First-principles data

As measured, NbN (NaCl type, Fm-3m) has a cohesive energy of 7.49 eV per atom and a density of 8.4 g/cm³. As measured, NbN (phase not stated) has a Sommerfeld coefficient of 2.6 mJ/(mol K²) (low-temperature specific heat). DFT (r2SCAN) gives hexagonal NbN (niobium mononitride) in #189 a convex hull distance ΔE_hull of 0.0 meV atom⁻¹, a cohesive energy of the solid of 6.95 eV atom⁻¹, a density of states at the Fermi energy of 0.12 per eV per atom, a band-structure Sommerfeld coefficient γ_band of 0.54 mJ/(mol K²) and a ρ of 7.75 g/cm^3.
DFT (r2SCAN) predicts that tetragonal Pd₇SnBi₂P₂ in #139 has a convex hull distance ΔE_hull of 49 meV atom⁻¹, a cohesive energy of the solid of 4.02 eV atom⁻¹, a density of states at the Fermi energy of 0.33 per eV per atom, a band-structure Sommerfeld coefficient γ_band of 9.4 mJ/(mol K²), a ρ of 9.72 g/cm^3 and an E_form (SOC) of -0.396 eV atom⁻¹.
DFT (r2SCAN) predicts that ZnGa4Al7 in P-3m1 has a convex hull distance ΔE_hull of 69 meV atom⁻¹, a cohesive energy of the solid of 3.10 eV atom⁻¹, a density of states at the Fermi energy of 0.34 per eV per atom, a band-structure Sommerfeld coefficient γ_band of 9.7 mJ/(mol K²) and a ρ of 4.56 g/cm^3.
r2SCAN+U predicts that monoclinic Y₂NiRhO₆ in #14 has a convex hull distance ΔE_hull of 16 meV atom⁻¹, a density of states at the Fermi energy of 0.14 per eV per atom, a band-structure Sommerfeld coefficient γ_band of 3.4 mJ/(mol K²) and a ρ of 6.43 g/cm^3.
r2SCAN+rVV10 predicts that NaPu5Br12 in C2/m has a convex hull distance ΔE_hull of 37 meV atom⁻¹, a cohesive energy of the solid of 3.91 eV atom⁻¹, a density of states at the Fermi energy of 0.66 per eV per atom, a band-structure Sommerfeld coefficient γ_band of 27.9 mJ/(mol K²), a ρ of 6.02 g/cm^3 and an E_form (SOC) of -1.752 eV atom⁻¹.
DFT (r2SCAN) predicts that monoclinic FeNiGe in #11 has a convex hull distance ΔE_hull of 65 meV atom⁻¹, a cohesive energy of the solid of 4.52 eV atom⁻¹, a density of states at the Fermi energy of 0.41 per eV per atom, a band-structure Sommerfeld coefficient γ_band of 2.88 mJ/(mol K²) and a ρ of 8.45 g/cm^3.
DFT (r2SCAN) gives SrIrZn2Ga in P4/mmm a convex hull distance ΔE_hull of 19 meV atom⁻¹, a cohesive energy of the solid of 3.39 eV atom⁻¹, a density of states at the Fermi energy of 0.36 per eV per atom, a band-structure Sommerfeld coefficient γ_band of 4.25 mJ/(mol K²), a ρ of 7.19 g/cm^3 and an E_form (SOC) of -0.449 eV atom⁻¹.
DFT (r2SCAN) predicts that tetragonal La₂MnAuC in #123 has a convex hull distance ΔE_hull of 38 meV atom⁻¹, a cohesive energy of the solid of 4.89 eV atom⁻¹, a density of states at the Fermi energy of 0.63 per eV per atom, a band-structure Sommerfeld coefficient γ_band of 7.50 mJ/(mol K²), a ρ of 8.05 g/cm^3 and an E_form (SOC) of -0.472 eV atom⁻¹.
Measurements on PdAl (Pm-3m) find a density of 7.812 g/cm³ (cubic, phase stable above 1128 K, X-ray). DFT (r2SCAN) predicts that CsCl-type PdAl has a convex hull distance ΔE_hull of 35 meV atom⁻¹, a cohesive energy of the solid of 4.74 eV atom⁻¹, a density of states at the Fermi energy of 0.30 per eV per atom, a band-structure Sommerfeld coefficient γ_band of 1.40 mJ/(mol K²) and a ρ of 7.80 g/cm^3.
r2SCAN+rVV10 gives Ba6Pt2P in C2/m a convex hull distance ΔE_hull of 35 meV atom⁻¹, a cohesive energy of the solid of 4.01 eV atom⁻¹, a density of states at the Fermi energy of 0.45 per eV per atom, a band-structure Sommerfeld coefficient γ_band of 9.45 mJ/(mol K²), a ρ of 4.96 g/cm^3 and an E_form (SOC) of -0.736 eV atom⁻¹.
DFT (r2SCAN) predicts that tetragonal V₃Ir₄Zn in #123 has a convex hull distance ΔE_hull of 25 meV atom⁻¹, a cohesive energy of the solid of 6.02 eV atom⁻¹, a density of states at the Fermi energy of 0.62 per eV per atom, a band-structure Sommerfeld coefficient γ_band of 11.60 mJ/(mol K²), a ρ of 14.9 g/cm^3 and an E_form (SOC) of -0.512 eV atom⁻¹.
DFT (r2SCAN) gives monoclinic Ca₂Ir₂Ge₂C in #12 a convex hull distance ΔE_hull of 13 meV atom⁻¹, a cohesive energy of the solid of 5.46 eV atom⁻¹, a density of states at the Fermi energy of 0.42 per eV per atom, a band-structure Sommerfeld coefficient γ_band of 7.00 mJ/(mol K²), a ρ of 8.11 g/cm^3 and an E_form (SOC) of -0.627 eV atom⁻¹.
DFT (r2SCAN) gives trigonal ZrNb₃Ga₂C₂ in #156 a convex hull distance ΔE_hull of 26 meV atom⁻¹, a cohesive energy of the solid of 6.40 eV atom⁻¹, a density of states at the Fermi energy of 0.38 per eV per atom, a band-structure Sommerfeld coefficient γ_band of 7.12 mJ/(mol K²) and a ρ of 7.38 g/cm^3.
DFT (r2SCAN) gives tetragonal Mn₂Fe₃ in #123 a convex hull distance ΔE_hull of 123 meV atom⁻¹, a cohesive energy of the solid of 3.97 eV atom⁻¹, a density of states at the Fermi energy of 0.52 per eV per atom, a band-structure Sommerfeld coefficient γ_band of 6.15 mJ/(mol K²) and a ρ of 7.20 g/cm^3.
DFT (r2SCAN) predicts that monoclinic Tl₂Mn₂ZrSe₄ in #12 has a convex hull distance ΔE_hull of 57 meV atom⁻¹, a cohesive energy of the solid of 3.84 eV atom⁻¹, a density of states at the Fermi energy of 0.11 per eV per atom, a band-structure Sommerfeld coefficient γ_band of 2.25 mJ/(mol K²), a ρ of 6.90 g/cm^3 and an E_form (SOC) of -0.869 eV atom⁻¹.
When CuGaS2 (chalcopyrite, I-42d) is measured, the density is 4.35 g/cm³. DFT (r2SCAN) predicts that orthorhombic CuGaS₂ (copper gallium disulfide) in #31 has a convex hull distance ΔE_hull of 82 meV atom⁻¹, a cohesive energy of the solid of 3.79 eV atom⁻¹, a density of states at the Fermi energy of 0.005 per eV per atom, a band-structure Sommerfeld coefficient γ_band of 0.052 mJ/(mol K²) and a ρ of 4.36 g/cm^3.
DFT (r2SCAN) predicts that monoclinic CeMnSe₃ in #11 has a convex hull distance ΔE_hull of 58 meV atom⁻¹, a cohesive energy of the solid of 4.43 eV atom⁻¹, a density of states at the Fermi energy of 0.34 per eV per atom, a band-structure Sommerfeld coefficient γ_band of 3.95 mJ/(mol K²) and a ρ of 6.00 g/cm^3.
DFT (r2SCAN) predicts that Y20Sn12C in P2/m has a convex hull distance ΔE_hull of 0.0 meV atom⁻¹, a cohesive energy of the solid of 4.79 eV atom⁻¹, a density of states at the Fermi energy of 0.51 per eV per atom, a band-structure Sommerfeld coefficient γ_band of 39.3 mJ/(mol K²), a ρ of 5.83 g/cm^3 and an E_form (SOC) of -0.874 eV atom⁻¹.
DFT (r2SCAN) gives tetragonal Ta₂Pd₉Ag in #123 a convex hull distance ΔE_hull of 0.0 meV atom⁻¹, a cohesive energy of the solid of 5.03 eV atom⁻¹, a density of states at the Fermi energy of 0.21 per eV per atom, a band-structure Sommerfeld coefficient γ_band of 5.9 mJ/(mol K²), a ρ of 12.9 g/cm^3 and an E_form (SOC) of -0.389 eV atom⁻¹.
DFT (r2SCAN) predicts that Nb4ZnGeC2 in P-6m2 has a convex hull distance ΔE_hull of 83 meV atom⁻¹, a cohesive energy of the solid of 6.29 eV atom⁻¹, a density of states at the Fermi energy of 0.44 per eV per atom, a band-structure Sommerfeld coefficient γ_band of 8.32 mJ/(mol K²) and a ρ of 7.66 g/cm^3.
DFT (r2SCAN) predicts that Ti2Ni9As in P4/mmm has a convex hull distance ΔE_hull of 26 meV atom⁻¹, a cohesive energy of the solid of 4.86 eV atom⁻¹, a density of states at the Fermi energy of 0.35 per eV per atom, a band-structure Sommerfeld coefficient γ_band of 10.1 mJ/(mol K²) and a ρ of 8.54 g/cm^3.
DFT (r2SCAN) predicts that Ba2Au5Sn3 in Ibam has a convex hull distance ΔE_hull of 12 meV atom⁻¹, a cohesive energy of the solid of 3.70 eV atom⁻¹, a density of states at the Fermi energy of 0.43 per eV per atom, a band-structure Sommerfeld coefficient γ_band of 10.2 mJ/(mol K²), a ρ of 10.4 g/cm^3 and an E_form (SOC) of -0.608 eV atom⁻¹.
DFT (r2SCAN) predicts that monoclinic La₃Au₂Sn₄ in #12 has a convex hull distance ΔE_hull of 19 meV atom⁻¹, a cohesive energy of the solid of 4.38 eV atom⁻¹, a density of states at the Fermi energy of 0.52 per eV per atom, a band-structure Sommerfeld coefficient γ_band of 11.16 mJ/(mol K²), a ρ of 8.41 g/cm^3 and an E_form (SOC) of -0.872 eV atom⁻¹.
DFT (r2SCAN) gives tetragonal Sc₂Pt₄GaAl in #123 a convex hull distance ΔE_hull of 92 meV atom⁻¹, a cohesive energy of the solid of 5.75 eV atom⁻¹, a density of states at the Fermi energy of 0.41 per eV per atom, a band-structure Sommerfeld coefficient γ_band of 7.76 mJ/(mol K²), a ρ of 12.51 g/cm^3 and an E_form (SOC) of -1.065 eV atom⁻¹.
r2SCAN+rVV10 predicts that Cu3TiTe4 in P-43m has a convex hull distance ΔE_hull of 10 meV atom⁻¹, a cohesive energy of the solid of 3.79 eV atom⁻¹, a density of states at the Fermi energy of 0.86 per eV per atom, a band-structure Sommerfeld coefficient γ_band of 16.16 mJ/(mol K²), a ρ of 6.18 g/cm^3 and an E_form (SOC) of -0.367 eV atom⁻¹.
DFT (r2SCAN) gives monoclinic W₂As₃ in #12 a convex hull distance ΔE_hull of 0.0 meV atom⁻¹, a cohesive energy of the solid of 5.01 eV atom⁻¹, a density of states at the Fermi energy of 0.33 per eV per atom, a band-structure Sommerfeld coefficient γ_band of 3.95 mJ/(mol K²), a ρ of 11.26 g/cm^3 and an E_form (SOC) of -0.080 eV atom⁻¹.
DFT (r2SCAN) predicts that tetragonal Zr₂As in #139 has a convex hull distance ΔE_hull of 43 meV atom⁻¹, a cohesive energy of the solid of 5.76 eV atom⁻¹, a density of states at the Fermi energy of 0.61 per eV per atom, a band-structure Sommerfeld coefficient γ_band of 4.32 mJ/(mol K²) and a ρ of 7.22 g/cm^3.
DFT (r2SCAN) predicts that hexagonal Gd₃Ni₁₃B₂ in #191 has a convex hull distance ΔE_hull of 3 meV atom⁻¹, a cohesive energy of the solid of 5.10 eV atom⁻¹, a density of states at the Fermi energy of 0.54 per eV per atom, a band-structure Sommerfeld coefficient γ_band of 22.9 mJ/(mol K²) and a ρ of 9.17 g/cm^3.
r2SCAN+rVV10 gives rhombohedral BaSrPdIn in #160 a convex hull distance ΔE_hull of 113 meV atom⁻¹, a cohesive energy of the solid of 3.31 eV atom⁻¹, a density of states at the Fermi energy of 0.81 per eV per atom, a band-structure Sommerfeld coefficient γ_band of 7.64 mJ/(mol K²) and a ρ of 4.78 g/cm^3.
DFT (r2SCAN) gives monoclinic Mn₄Ni₄GeSi₃ in #6 a convex hull distance ΔE_hull of 6 meV atom⁻¹, a cohesive energy of the solid of 4.59 eV atom⁻¹, a density of states at the Fermi energy of 0.29 per eV per atom, a band-structure Sommerfeld coefficient γ_band of 8.3 mJ/(mol K²) and a ρ of 6.91 g/cm^3.
DFT (r2SCAN) predicts that hexagonal NiCu₃ in #194 has a convex hull distance ΔE_hull of 40 meV atom⁻¹, a cohesive energy of the solid of 4.04 eV atom⁻¹, a density of states at the Fermi energy of 0.47 per eV per atom, a band-structure Sommerfeld coefficient γ_band of 4.44 mJ/(mol K²) and a ρ of 9.28 g/cm^3.
DFT (r2SCAN) gives tetragonal YCo₄Si₆ in #121 a convex hull distance ΔE_hull of 106 meV atom⁻¹, a cohesive energy of the solid of 5.10 eV atom⁻¹, a density of states at the Fermi energy of 0.42 per eV per atom, a band-structure Sommerfeld coefficient γ_band of 11.0 mJ/(mol K²) and a ρ of 5.47 g/cm^3.